Simulation summary

[PBEsol, harmonic, at constant volume] monoclinic KTaS3 (Cc), element: K: constant-volume heat capacity at 298 K (PBEsol, harmonic approximation) = 114.0 J/(mol K)
[PBEsol, harmonic, at constant volume] FrLaO2 (P63/mmc): constant-volume heat capacity at 298 K (PBEsol, harmonic approximation) = 91.6 J/(mol K)